{"compound": "hexagonal InVI3", "space_group": "P63/mmc", "method": "HSE06", "calculated band gap [eV]": 2.65}
{"compound": "monoclinic InAl4PAs4", "space_group": "Cm", "method": "vdW-DF-C09", "remark": "doubtful: it includes the strain energy of another functional's geometry", "formation energy [eV per atom]": -0.44}
{"compound": "tetragonal Mn2As(001) surface", "space_group": "P4/nmm", "system": "outermost layer Mn, subsurface As", "method": "r2SCAN", "tensile surface stress averaged over directions [N/m]": 1.4}
{"compound": "Mg3Nb6O11 (01-12) (P-3m1)/InGaSb2 (001) (P-4m2) [zincblende (100)]", "method": "r²SCAN+rVV10 with HSE06 band edges", "valence offset (film less substrate) [eV]": -0.63, "conduction offset (film less substrate) [eV]": 0.44}
{"compound": "TaVIr2", "space_group": "I4mm", "method": "v2-sregTM", "density of states within about 0.4 eV of the Fermi level [states/eV per atom]": 0.932}
{"compound": "Ca2MnNpO6", "space_group": "R-3", "method": "r²SCAN+U", "energy above hull [meV/atom]": 82, "density [g/cm³]": 5.87}
{"compound": "cubic ZnCuAl4O8", "space_group": "F-43m", "system": "under an applied pressure of 8 GPa", "method": "r2SCAN", "lattice constant a [Å]": 7.984, "density [g/cm³]": 4.762, "mean distance to the nearest neighbour [Å]": 1.894}
{"compound": "monoclinic InGaAlVAs4", "space_group": "Pm", "system": "[100] axis strained uniaxially by +0.8%", "method": "PBEsol", "lowest optical phonon at the zone centre (negative if imaginary) [cm⁻¹]": 38.94}